Calculated properties

When CaB2C2 (I4/mcm) is calculated with HSE06 hybrid DFT, the cell volume is 212.0 Å³ and the number of formula units Z is 4.
When Al<sub>5</sub>Ni<sub>2</sub>RuTi<sub>2</sub> (P4/mmm) is calculated with r2SCAN meta-GGA, the cell volume (Z = 1) is 138.6 Å³.
We ran r2SCAN meta-GGA on RhTi<sub>3</sub>N (Cmcm) and found that its cell volume is 267.4 Å³ and its number of formula units Z is 4.
When Ni<sub>3</sub>Sc<sub>2</sub>Si (P6<sub>3</sub>/mmc) is calculated with r2SCAN meta-GGA, the cell volume (12 atoms) is 163.4 Å³ and the volume per atom is 13.62 Å³.
When PdCoCl<sub>4</sub> (P2/m) is calculated with r2SCAN+U, the cell volume is 136.4 Å³, the number of atoms in the cell is 6 and the volume per atom is 22.73 Å³.
When YSc2AlInN5 (Cm) is calculated with r2SCAN meta-GGA, the cell volume is 235.0 Å³ and the number of formula units Z is 2.
When V<sub>2</sub>BaH<sub>2</sub> (P-3m1) is calculated with MACE-MPA-0 (machine-learned potential), the cell volume (5 atoms) is 89.63 Å³.
We ran r2SCAN+rVV10+SOC on Zn<sub>4</sub>Cd<sub>6</sub>Sr (P-6m2) and found that its cell volume is 225.0 Å³, its number of atoms in the cell is 11 and its volume per atom is 20.46 Å³.
We ran DFT (PBE) on CsRbH2 (P4/mmm) and found that its cell volume (4 atoms) is 122.8 Å³.
When Ca<sub>3</sub>Ba (P6<sub>3</sub>/mmc) is calculated with r2SCAN meta-GGA, the cell volume (8 atoms) is 389.1 Å³.
When chalcopyrite InLiSe<sub>2</sub> (I-42d) is calculated with MACE-MPA-0 (machine-learned potential), the cell volume is 430.9 Å³, the number of atoms in the cell is 16 and the volume per atom is 26.93 Å³.
When LuNiPb (P-62m) is calculated with SevenNet-l3i5 (machine-learned potential), the cell volume (Z = 3) is 182.9 Å³ and the volume per atom is 20.32 Å³.